formula, space group, method, volume of the unit cell (Z = 2) [Å³]
IrRhAl₄, "C2/m, No. 12", GGA-PBEsol, 167.1